Computed values

| crystal | space group | system | theory | remark | calculated band gap [eV] | measured |
|---|---|---|---|---|---|---|
| RbInO2 | R-3m, no. 166 | - | G0W0 with spin-orbit coupling | - | 4.10 | - |
| FeSc4Br5 | P4_2/nnm, no. 134 | - | r2SCAN+rVV10 | - | 0.60 | - |
| KLi3TiO4 | P-1 | - | HSE06 | - | 6.46 | - |
| In4NPAs2 | R3m, no. 160 | under uniaxial strain of +2% in the [1-100] direction | HISS | - | 0.00 | - |
| NbCr2C2 | Cmcm | - | r2SCAN | - | 0.00 | - |
| Cu3AlTe4 | I-42m, no. 121 | - | BEEF-vdW | - | 0.00 | - |
| PtSe | P4_2/m, no. 84 | - | HLE17 | doubtful: the gap is so narrow that the bands may be crossed or inverted | 0.14 | - |
| TaW2MoTcO15 | P-1 | - | HSE06 | - | 2.77 | - |
| Sc2RuNi | P4/mmm, no. 123 | at a pressure of 20 GPa | r2SCAN | - | 0.00 | - |
| TaNb2C2 | Immm, no. 71 | same cell size and shape as ZrNb2C2 | HISS+SOC | - | 0.00 | - |
| SrY3Fe4O12 | Pm | - | r2SCAN+U | - | 0.00 | - |
| KNaLiP7 | P-1, no. 2 | - | HSE06 | - | 2.73 | - |
| RuNi2Ga | P4/mmm, no. 123 | same cell size and shape as FeNi2Ga | PBEsol+DMFT | - | 0.00 | - |
| distorted-rutile NbO2 | I4_1/a, no. 88 | - | HSE06 | - | 1.50 | band gap = 0.88 eV |
| NiPtGeO5 | Pnnm, no. 58 | - | r2SCAN+U | - | 1.47 | - |
| SrBrCl | F-43m | - | LDA | - | 4.59 | - |
| KReF5 | C2/c, no. 15 | - | r2SCAN | - | 1.81 | - |
| Be3Bi2P4 | C2/c, no. 15 | - | r2SCAN+rVV10 | - | 0.00 | - |
| HfS3 | P2_1/m, no. 11 | - | SCAN0 | - | 2.84 | optical gap = 2.8 eV (ZrSe3 type, optical absorption) |
| HfNb3O6 | R-3, no. 148 | - | HSE06 | - | 2.00 | - |
| Sc3Ta2NbC6 | C2/m, no. 12 | - | HSE06 | - | 0.00 | - |
| Nb3TiC2Sn2 | P3m1, no. 156 | - | SCAN | - | 0.00 | - |
| GaBiS | C2/m, no. 12 | - | HSEsol | - | 0.68 | - |
| MgScGa | P-62m | - | r2SCAN+D3(BJ)-ATM | - | 0.00 | - |
| C10H10Br2O2 | Cc, no. 9 | - | r2SCAN0 | - | 3.67 | - |
| Cd3S2Se | Pmn2_1, no. 31 | - | B1WC | - | 1.64 | - |
| FeNiIr | Imm2 | - | r2SCAN | - | 0.00 | - |
| CrCu3 | Fm-3m | - | HSE06 | not the ground state | 0.00 | - |
| Ca2GaSbP | P2_1/m, no. 11 | - | r2SCAN+rVV10 | - | 0.00 | - |
| Cu3(OH)2F4 | P2_1/c, no. 14 | - | HSE06 | - | 4.55 | - |
| Nb2Ni3Si Laves phase | - | - | r2SCAN | - | 0.00 | - |
| ordered ZnS0.5Se0.5 | P-4m2, no. 115 | - | r2SCAN0 | - | 3.65 | - |